First-principles data

compound, space group, method, result
Mg3Hg2SSe4, No. 160, DFT-HSE06, unit cell volume (hexagonal axes) 805.5 Å³; number of formula units Z 3
In3GaSe4, No. 97, DFT-PBE, unit cell volume 450.1 Å³; number of formula units Z 2
BaGe5, No. 74, DFT-r2SCAN, unit cell volume (Z = 4) 571.7 Å³; volume per atom 23.82 Å³
BaSrZr2O6, No. 123, SevenNet-0 (machine-learned potential), unit cell volume (10 atoms) 150.9 Å³; volume per atom 15.09 Å³
Sb4Se3Te3, No. 6, MACE-MPA-0+D3(BJ) (machine-learned potential), unit cell volume (10 atoms) 287.6 Å³
cubic elpasolite Cs2KInCl6, -, r2SCAN0, unit cell volume (Z = 4) 1309 Å³
MoAlGe, I4mm, DFT-PBEsol, unit cell volume 89.45 Å³; number of atoms in the cell 6
Heusler VNi2Al, -, rMS-RPBEl, unit cell volume 192.3 Å³; number of atoms in the cell 16; volume per atom 12.02 Å³
SnSiS4, No. 82, PET-OMat-S (machine-learned potential), unit cell volume 323.7 Å³; number of formula units Z 2
MgZrPd2, No. 119, EAM (force field), unit cell volume 591.9 Å³; number of atoms in the cell 32
SbSiSe, No. 129, DFT (LDA), unit cell volume 128.7 Å³; number of atoms in the cell 6
In3Al2AsSb4, No. 160, DFT-HSE06, unit cell volume (hexagonal axes) 940.0 Å³; number of formula units Z 3
pyrite-type CuS2, -, DFT-r2SCAN, unit cell volume (12 atoms) 193.6 Å³
NaUN4, No. 166, MS-PBEl, "unit cell volume (hexagonal axes, 18 atoms) 242.8 Å³"
Mg3Mo, P4/nmm, DFT-r2SCAN, unit cell volume (80 atoms) 1662 Å³; volume per atom 20.78 Å³
Ga5N2P2As, No. 160, DFT-HSE06, "unit cell volume (hexagonal axes, Z = 3) 511.8 Å³; volume per atom 17.06 Å³"
AlGa4As5, No. 160, DFT-PBEsol, "unit cell volume (hexagonal axes, 30 atoms) 681.1 Å³; volume per atom 22.70 Å³"
K2GeSi6O15, Cc, DFT-r2SCAN, unit cell volume (96 atoms) 1277 Å³
Ca2SiO4, No. 14, rigid-ion Morse (force field), unit cell volume 385.0 Å³; number of atoms in the cell 28
KNi2In9, No. 191, DFT-PBE, unit cell volume (Z = 1) 300.7 Å³
SnPtS4, No. 10, PBE+D3(BJ), unit cell volume (Z = 1) 119.9 Å³
Sm3Lu3MoTe2, No. 189, DFT-PBEsol, unit cell volume (Z = 1) 237.2 Å³; volume per atom 26.36 Å³
B2 TiRu, No. 221, SevenNet-0 (machine-learned potential), unit cell volume 29.38 Å³; number of formula units Z 1
KCrOsO6, No. 149, DFT-r2SCAN, unit cell volume 132.2 Å³; number of atoms in the cell 9; volume per atom 14.69 Å³
Mo4Cu, No. 87, EAM (force field), unit cell volume 152.7 Å³; number of formula units Z 2
YSc3P4, No. 221, DFT-r2SCAN, unit cell volume (Z = 1) 159.7 Å³; volume per atom 19.96 Å³
BaBiCuTe2Se, No. 36, PET-OMat-S (machine-learned potential), unit cell volume 750.0 Å³; number of formula units Z 4
CaPb2TeO6, No. 14, DFT-r2SCAN, unit cell volume (Z = 2) 290.8 Å³
SrIrZn2, No. 160, DFT-PBEsol, "unit cell volume (hexagonal axes, Z = 3) 259.2 Å³"
Li2CdGeS3Se, Cm, DFT-r2SCAN, unit cell volume 351.1 Å³; number of atoms in the cell 16
TaW, No. 35, DFT-r2SCAN, unit cell volume (12 atoms) 202.0 Å³
TaNbCo3Al3, No. 99, DFT-PBEsol, unit cell volume 108.9 Å³; number of atoms in the cell 8